SrAgBi (space group P6_3/mmc)
functional: r2SCAN with spin–orbit coupling
remark: The undoped crystal's own electrons and holes change the coefficient by 10 μV/K or more up to 10¹⁹ per cm³ at 300 K, up to 10²⁰ at 600 K and up to 10²⁰ at 900 K, and the second set's often at heavier doping and lower temperature too. Those values, of which some even have their sign reversed, hang on the overlap, and on giving electrons and holes the same relaxation time. r2SCAN can close a real gap
intrinsic thermopower at 600 K with a scattering rate proportional to the density of states: 48 μV K⁻¹
intrinsic thermopower at 900 K with a scattering rate proportional to the density of states: 41 μV K⁻¹

LaFeSiH (space group Pnma)
functional: r²SCAN
site magnetic moment (max.): 2.22 μB
saturation magnetisation μ_0M_s: 0.00 T
energy advantage of parallel spin alignment over the best alternative arrangement: -117 meV per magnetic atom

MgPt9In2 (space group P4/mmm)
functional: r²SCAN
formation energy per atom: -0.5 eV/atom

Mg2ScUN4 (space group P2/m)
functional: r²SCAN
formation energy per atom: -1.5 eV/atom